Compound  Space group  System  Functional  Remark  Result
white tin (Sn)  -  -  r2SCAN meta-GGA  -  density of states at the Fermi level with spin-orbit coupling 0.44 per eV per atom
Li2Pd5Sn  I4/mmm  -  r2SCAN meta-GGA  -  Re(ε) at 633 nm -3.3; dielectric loss factor ε″ at 633 nm wavelength 18
ScHfCAs  P6_3mc, no. 186  -  r2SCAN+rVV10  -  bulk modulus K 150 GPa
anti-ThCr2Si2-type Er2BiO2  I4/mmm  -  r2SCAN meta-GGA  -  bulk modulus K 81 GPa
Li4SrN2  I4_1/amd, no. 141  mobile electrons  HSE06+SOC  -  highest power factor normalised by the relaxation time at 300 K with a Seebeck coefficient of magnitude no less than 100 microvolts per K 2.3 ×10¹⁰ W/(m K² s); highest power factor normalised by the relaxation time at 600 K with a Seebeck coefficient of magnitude no less than 100 microvolts per K 6.3 ×10¹⁰ W/(m K² s); highest power factor normalised by the relaxation time at 900 K with a Seebeck coefficient of magnitude no less than 100 microvolts per K 16 ×10¹⁰ W/(m K² s)
K5BaH7  Cmcm, no. 63  -  r2SCAN meta-GGA  -  E_hull 34 meV atom⁻¹; energy of cohesion 2.08 eV atom⁻¹; ρ_calc 1.95 g/cc
CaYFe2O6  Pmn21  -  r2SCAN+U  -  principal component of the electric field gradient at the calcium site -2.12 ×10²¹ V/m²; EFG asymmetry parameter η at the Ca site 0.53; modulus of the calcium nuclear quadrupole coupling e²Qq/h 2.09 MHz; highest Ca NQR frequency 0.434 MHz; principal component of the electric field gradient at the yttrium site -5.70 ×10²¹ V/m²; EFG asymmetry parameter η at the Y site 0.21
YAgAl  Pnma  -  r2SCAN meta-GGA  -  imaginary part of the interband dielectric function at 0.5 eV 44; imaginary part of the interband dielectric function at 0.75 eV 46; imaginary part of the interband dielectric function at 1 eV 37; imaginary part of the interband dielectric function at 1.25 eV 29; imaginary part of the interband dielectric function at 1.5 eV 20; imaginary part of the interband dielectric function at 2 eV 11
FePdP6  C2/m, no. 12  start: HSE06  G0W0@HSE06 with spin-orbit coupling  -  G0W0 class margin 0.04 eV; E_inv (G0W0, negative for inverted bands) -0.04 eV
Pnma YAlO3(001) on Fm-3m NiSi2(110)  -  -  r2SCAN+rVV10  this method missed its lab check  film ε∞,zz (z along the surface normal) 3.94
Na3La2PuS6  C2/m, no. 12  -  r2SCAN+rVV10  -  splitting between the top valence band and the next same-spin band 0.13 eV; ΔE to VB top of opposite spin 1.55 eV
NbSbO5  Imma, no. 74  -  HSE06 hybrid DFT  -  heat of formation -2.00 eV atom⁻¹
KPF6  R-3  +3.6% shear strain between [0001] and [11-20]  GLLB-SC  -  me* 0.77 m0
SrPbCdO2Cl2  Cm  -  HSE06 hybrid DFT  -  calculated energy band gap 3.99 eV
CaBe2P2  P-3m1, no. 164  -  r2SCAN+SOC  The undoped crystal's own electrons and holes change the coefficient by 10 μV/K or more up to 10¹⁸ per cm³ at 900 K, and the second set's often at heavier doping and lower temperature too. Those values hang on the gap, and on giving electrons and holes the same relaxation time. r2SCAN usually makes a gap too narrow. HSE06 gives these bands a gap of 1.36 eV  intrinsic conductivity normalised by the relaxation time τ at 600 K 0.00089 ×10¹⁸ per Ω m s; intrinsic conductivity normalised by the relaxation time τ at 900 K 0.039 ×10¹⁸ per Ω m s
Ba2Rh3PdSb4  C222, no. 21  Cd-for-Sb substitution (site 2 of 3), 1-in-12 replacement  DFT (PBEsol)  -  energy of substitution 1.08 eV
ScGeTaO6  P4_2nm, no. 102  -  r2SCAN meta-GGA  signs depend on the cell's orientation  ionic contribution to the Pockels coefficient r33 3.99 pm/V; ionic contribution to the Pockels coefficient r13 0.45 pm/V; ionic contribution to the Pockels coefficient r51 0.15 pm/V
Sr2PtCu  P21/m  -  r2SCAN meta-GGA  -  imaginary part of the interband dielectric function at 0.5 eV 28; imaginary part of the interband dielectric function at 0.75 eV 16; imaginary part of the interband dielectric function at 1 eV 16; imaginary part of the interband dielectric function at 1.25 eV 15; imaginary part of the interband dielectric function at 1.5 eV 14; imaginary part of the interband dielectric function at 2 eV 13
a-SiB1.5 (mass density 2.282 g cm⁻³)  -  -  r2SCAN+rVV10  a learned potential made the glass  harmonic lattice specific heat CV at 100 K 0.257 kJ/(kg K); harmonic lattice specific heat CV at 150 K 0.462 kJ/(kg K); harmonic lattice specific heat CV at 200 K 0.642 kJ/(kg K); harmonic lattice specific heat CV at 250 K 0.790 kJ/(kg K); harmonic lattice specific heat CV at 300 K 0.907 kJ/(kg K); harmonic lattice specific heat CV at 400 K 1.07 kJ/(kg K)
LaAg3Au  P2_1/m, no. 11  -  r2SCAN meta-GGA  -  imaginary part of the interband dielectric function at 3 eV 7.5; imaginary part of the interband dielectric function at 5 eV 6.3
YPd  Cmcm, no. 63  -  r2SCAN meta-GGA  -  bulk modulus K 89 GPa
TlNbO3  R3m, no. 160  -  HSE06 hybrid DFT  -  calculated energy band gap 2.34 eV
Sr2BN2Cl  R-3m, no. 166  -  r2SCAN meta-GGA  -  heat of formation -1.74 eV atom⁻¹
K4CdBr6  R-3c, no. 167  -  r2SCAN+rVV10  -  mass-specific isochoric heat capacity at 298 K 0.360 kJ/(kg K)